Li3Cu5O4 [C2] by MACE-MPA-0 (machine-learned potential) -> conventional cell volume (Z = 2) 310.5 Å³, volume per atom 12.94 Å³
L10 FePd [P4/mmm] by PBEsol -> conventional cell volume 26.32 Å³, number of atoms in the cell 2
BiInGa2O6 [P-3m1] by PBEsol -> conventional cell volume 124.6 Å³, number of atoms in the cell 10
Cs2PtCl6 [Fm-3m] by LDA -> conventional cell volume (36 atoms) 960.1 Å³, volume per atom 26.67 Å³